Calculated properties

Formula, Symmetry, Functional, Result
rhombohedral Sn4BiSb2, R-3m, r²SCAN+rVV10, ρλ along the worst axis 23.6 ×10⁻¹⁶ Ω m²
Ba6Au2TlI3, C2/m, r²SCAN+rVV10, ρλ along the worst axis 313 ×10⁻¹⁶ Ω m²
Nb2Ni2Rh, P4/mbm, r2SCAN, ρλ along the worst axis 24.7 ×10⁻¹⁶ Ω m²
Hf3Co2Zn3, P-62m, r2SCAN, ρλ along the worst axis 17.2 ×10⁻¹⁶ Ω m²
Y3Bi2Se, Immm, r²SCAN+rVV10, ρλ along the worst axis 27.2 ×10⁻¹⁶ Ω m²
monoclinic V9Cr3B8, P2/m, r2SCAN, ρλ along the worst axis 26.4 ×10⁻¹⁶ Ω m²; transport spin polarization Pt -31 %
VWRh6, P4/mmm, r2SCAN, ρλ along the worst axis 10.5 ×10⁻¹⁶ Ω m²
Rh2Cd5, Pbam, r2SCAN, ρλ along the worst axis 37.4 ×10⁻¹⁶ Ω m²
rhombohedral BaMg4Ag2Au, R-3m, r2SCAN, ρλ along the worst axis 33.6 ×10⁻¹⁶ Ω m²; transport spin polarization Pt 10 %
RhPdGe2, Pmn21, r2SCAN, ρλ along the worst axis 26.6 ×10⁻¹⁶ Ω m²
orthorhombic La2Mg4CuAg, Amm2, r2SCAN, ρλ along the worst axis 23.3 ×10⁻¹⁶ Ω m²
CaPtZn11, C2/m, r2SCAN, ρλ along the worst axis 16.5 ×10⁻¹⁶ Ω m²
monoclinic LaY2C6, C2/m, r2SCAN, ρλ along the worst axis 14.5 ×10⁻¹⁶ Ω m²
tetragonal SrPt2GaGe, P4/nmm, r2SCAN, ρλ along the worst axis 21.7 ×10⁻¹⁶ Ω m²
hexagonal Ag6SnBi, P-6m2, r2SCAN, ρλ along the worst axis 15.7 ×10⁻¹⁶ Ω m²
trigonal YAuSb, P3m1, r²SCAN+rVV10, ρλ along the worst axis 21.0 ×10⁻¹⁶ Ω m²
rhombohedral Y3FeCo6Ni2, R-3m, r2SCAN, ρλ along the worst axis 16.4 ×10⁻¹⁶ Ω m²; transport spin polarization Pt 40 %
Ni2AuIn, P4/mmm, r2SCAN, ρλ along the worst axis 25.3 ×10⁻¹⁶ Ω m²
monoclinic LiAu2Zn2, C2/m, r2SCAN, ρλ along the worst axis 11.6 ×10⁻¹⁶ Ω m²
trigonal Y2RhGa6, P-3m1, r2SCAN, ρλ along the worst axis 14.6 ×10⁻¹⁶ Ω m²
Ba3PtIn, C2/m, r2SCAN, ρλ along the worst axis 58.2 ×10⁻¹⁶ Ω m²
orthorhombic ordered Hf0.5Zr0.5In, Cmmm, r2SCAN, ρλ along the worst axis 16.9 ×10⁻¹⁶ Ω m²
Tm6Ni2Ga, Immm, r2SCAN, ρλ along the worst axis 37.5 ×10⁻¹⁶ Ω m²
PdRh2Te4, C2/m, r2SCAN, ρλ along the worst axis 32.2 ×10⁻¹⁶ Ω m²